DFT results

r2SCAN predicts that BaMg₅As₄ in P3̄m1 has a net magnetic moment of 0.00 μB/formula unit. r2SCAN+rVV10 predicts that AgUF₆ in P4₂/mcm (remark: the magnetic order is undecided) has a magnetic moment of 0.00 μB/formula unit. r2SCAN+rVV10 gives Ag₃Ga₂P₃ in P4̄m2 a magnetic moment of 0.00 μB/formula unit. r2SCAN gives Fe₂Co₃Ge in P3̄m1 a total magnetic moment of 10.83 μB per formula unit. r2SCAN gives TiSn in P6/mmm a total spin moment of 0.00 μB/formula unit. r2SCAN predicts that Mg3ZnO4 in I4/mmm has a total magnetic moment of 0.00 μB/formula unit. HSE06 gives Na₄Ni₅O₁₀ in P1̄ a magnetic moment of 0.00 μB per formula unit. r2SCAN predicts that La₂MgNbO₆ in P2₁/c has a total magnetic moment of 1.0 μB/formula unit. r2SCAN+rVV10 gives K₃Ac₂PuS₆ in C2/m a total magnetic moment of 5.00 μB per formula unit. PBEsol predicts that Ru₅Co in P3̄m1 (remark: another spin order may be lower) has a net moment of 1.04 μB/formula unit. r2SCAN+rVV10 gives rock-salt AmSb a net magnetic moment of 0.00 μB per formula unit. r2SCAN gives ZrNbC₂ in I4₁/amd a net moment per formula unit of 0.00 μB. r2SCAN+U predicts that ZrTi2O5 in P21/c has a net moment of 0.00 μB/formula unit. LDA (VWN) predicts that PtFeNi₆ in Fm3̄m (remark: another spin order may be lower) has a total magnetic moment per formula unit of 6.86 μB. r2SCAN+U predicts that CoTiO₃ in R3c has a magnetic moment of 0.00 μB per formula unit. HSE06 predicts that alpha-CdSO₄ has a total magnetic moment of 0.00 μB per formula unit. r2SCAN gives CsMnF₆ in R3̄m (remark: another spin order may be lower) a net magnetic moment of 2.0 μB/formula unit. r2SCAN+rVV10 gives ScGeSe₃ in P3̄1m a magnetic moment of 0.00 μB per formula unit. r2SCAN+rVV10 gives LiMgInTeO₆ in Pna2₁ a net magnetisation per formula unit of 0.00 Bohr magnetons. r2SCAN predicts that Y₇Al₂₄MoO₄₈ in C2 (remark: the magnetic order is undecided) has a magnetic moment per formula unit of 3.00 μB. r2SCAN gives Ta₅Ni₈ in R3̄m a total magnetic moment of 0.00 μB/formula unit. r2SCAN gives weberite-type La3TaO7 in Cmcm a net moment of 0.00 μB/formula unit. r2SCAN predicts that CsLi2AcF6 in Fm-3m has a total moment μ_tot of 0.00 μB per formula unit. r2SCAN+rVV10 predicts that UBi2 in P4/nmm has a total spin moment of 0.00 μB/formula unit.